First-principles data

Within DFT-PBE, W in Im-3m is found to have a unit cell volume of 32.27 Å³, a number of atoms in the cell of 2 and a volume per atom of 16.14 Å³.
CdHg2Te5Zn2 in R3m, #160 was studied in DFT-PBEsol, where its unit cell volume (hexagonal axes) equals 952.3 Å³ and its number of formula units Z equals 3.
Within DFT-r2SCAN, Ca2GaLaN in Cmmm, #65 is found to have a unit cell volume (10 atoms) of 238.2 Å³ and a volume per atom of 23.82 Å³.
xifengite (Fe5Si3) was studied in vdW-DF-C09, where its unit cell volume (16 atoms) equals 177.8 Å³.
GeLi4Se4 in I-42m, #121 was studied in HSEsol, where its unit cell volume equals 401.4 Å³ and its number of formula units Z equals 2.
Y7In3N2 in Cmmm was studied in DFT-r2SCAN, where its unit cell volume equals 557.0 Å³, its number of atoms in the cell equals 24 and its volume per atom equals 23.21 Å³.
Within r2SCAN+rVV10, BeSbF5 in P1 is found to have a unit cell volume (14 atoms) of 191.0 Å³.
Within DFT-r2SCAN, Ag2AlSc4Zn in R-3m, #166 is found to have a unit cell volume (hexagonal axes) of 469.9 Å³ and a number of formula units Z of 3.
BiIn2O6Sr in R3, #146 was studied in DFT-r2SCAN, where its unit cell volume (hexagonal axes, 30 atoms) equals 428.4 Å³.
Cu2ZnIn2Se5 in Cm was studied in DFT-PBEsol, where its unit cell volume equals 474.7 Å³ and its number of atoms in the cell equals 20.
B3Cr in R-3m, #166 was studied in TM, where its unit cell volume (hexagonal axes) equals 175.4 Å³ and its number of atoms in the cell equals 24.
FeB-type hafnium monosilicide was studied in PET-MAD-S 1.6 (machine-learned potential), where its unit cell volume equals 135.5 Å³ and its number of atoms in the cell equals 8.
Hg2InNaO4 in P-3m1, #164 was studied in DFT-r2SCAN, where its unit cell volume (8 atoms) equals 127.4 Å³.
AsGa3InP3 in R3m, #160 was studied in DFT (LDA), where its unit cell volume (hexagonal axes) equals 521.6 Å³ and its number of formula units Z equals 3.
Within DFT-r2SCAN, CuNb3 in Cmmm, #65 is found to have a unit cell volume (Z = 2) of 131.8 Å³ and a volume per atom of 16.47 Å³.
Within PET-MAD-S 1.6+D3(BJ) (machine-learned potential), NaCl-type gallium nitride is found to have a unit cell volume of 74.37 Å³ and a number of formula units Z of 4.
Within r2SCAN+U, Cr2Ni3O24P6V in R3, #146 is found to have a unit cell volume (hexagonal axes) of 1245 Å³ and a number of atoms in the cell of 108.
Within Stillinger-Weber (force field), Hg7S4Se3 in R3m, #160 is found to have a unit cell volume (hexagonal axes, 42 atoms) of 1107 Å³.
CSi3 in R-3, #148 was studied in PET-MAD-S 1.6 (machine-learned potential), where its unit cell volume (hexagonal axes, 24 atoms) equals 322.7 Å³.
CGeSi4 in Imm2, #44 was studied in SevenNet-0 (machine-learned potential) (remark: doubtful: it relaxed to a cell whose proportions differ from the given one's by over 8%), where its unit cell volume equals 197.3 Å³, its number of formula units Z equals 2 and its volume per atom equals 16.44 Å³.
LiPt2Y in I4/mmm, #139 was studied in PET-OMAD-S (machine-learned potential), where its unit cell volume (Z = 2) equals 135.6 Å³.
Within DFT (LDA), As2BaCoRu in I-4m2, #119 is found to have a unit cell volume (10 atoms) of 194.6 Å³ and a volume per atom of 19.46 Å³.
fluorite-type germanium dioxide was studied in DFT-PBEsol, where its unit cell volume equals 108.5 Å³ and its number of formula units Z equals 4.
Within HISS, Pb2SeTe in P3m1, #156 is found to have a unit cell volume of 159.0 Å³, a number of formula units Z of 1 and a volume per atom of 39.76 Å³.
Within rVV10, C7H5NTe5 in P-1 is found to have a unit cell volume (36 atoms) of 621.3 Å³.
Within DFT-r2SCAN, FLa2LuMgO9Si2 in P1, #1 is found to have a unit cell volume (16 atoms) of 211.5 Å³ and a volume per atom of 13.22 Å³.
Within DFT-PBEsol, AuBi3Na2S8Zr in C2/m, #12 is found to have a unit cell volume of 708.0 Å³, a number of formula units Z of 2 and a volume per atom of 23.60 Å³.
CN4Nb4Ta in P3m1, #156 was studied in MACE-MPA-0 (machine-learned potential), where its unit cell volume (10 atoms) equals 110.5 Å³ and its volume per atom equals 11.05 Å³.
CaLaPd in I4mm, #107 was studied in rSCAN, where its unit cell volume (6 atoms) equals 179.5 Å³.
Ga2Mg2O5 in P-1, #2 was studied in DFT-r2SCAN, where its unit cell volume equals 363.6 Å³ and its number of formula units Z equals 4.
MoO6TaTh in P2_1/c, #14 was studied in r2SCAN+rVV10, where its unit cell volume equals 454.7 Å³, its number of atoms in the cell equals 36 and its volume per atom equals 12.63 Å³.
S5SbTa in I4mm, #107 was studied in DFT-PBEsol, where its unit cell volume equals 461.4 Å³ and its number of formula units Z equals 2.